{"formula": "β-thorium disilicide", "xc": "LAK", "cell volume [Å³]": 62.01, "number of formula units Z": 1, "volume per atom [Å³]": 20.67}
{"formula": "Mg3O4Zn", "sg": "Cm, monoclinic", "xc": "PBE", "unit cell volume (16 atoms) [Å³]": 195.3}
{"formula": "zinc(II) selenide (ZnSe)", "sg": "R-3m, rhombohedral", "xc": "r2SCAN+D3(BJ)", "unit cell volume (hexagonal axes) [Å³]": 297.5, "number of formula units Z": 6}
{"formula": "K2MnO2", "sg": "Immm, orthorhombic", "xc": "r2SCAN", "volume of the conventional unit cell (10 atoms) [Å³]": 162.2}
{"formula": "BaAgBi", "sg": "P63/mmc", "xc": "PBEsol", "unit cell volume [Å³]": 191.3, "number of atoms in the cell": 6}
{"formula": "Se6SnWZr", "sg": "P3m1, trigonal", "xc": "rev-vdW-DF2", "volume of the unit cell (Z = 1) [Å³]": 214.2}
{"formula": "AlSi3W2", "sg": "P4mm, tetragonal", "xc": "PBEsol", "unit cell volume [Å³]": 82.56, "number of atoms in the cell": 6}
{"formula": "disodium hexafluorozirconate (Na2ZrF6)", "sg": "P-62m, hexagonal", "xc": "BLYP", "volume of the unit cell (Z = 1) [Å³]": 108.7}
{"formula": "AgMgY2", "sg": "P4/mmm, tetragonal", "xc": "optB88-vdW", "unit cell volume (Z = 1) [Å³]": 100.1, "volume per atom [Å³]": 25.03}
{"formula": "InSe2Y", "sg": "R-3m, rhombohedral", "xc": "SOGGA", "conventional cell volume (hexagonal axes, Z = 3) [Å³]": 319.8, "volume per atom [Å³]": 26.65}
{"formula": "NaTl3Nb4O9(PO4)2", "sg": "Ama2", "xc": "r2SCAN", "volume of the unit cell (108 atoms) [Å³]": 1561}
{"formula": "GeNb2", "sg": "P-3m1, trigonal", "xc": "PBEsol", "unit-cell volume [Å³]": 53.34, "number of formula units Z": 1}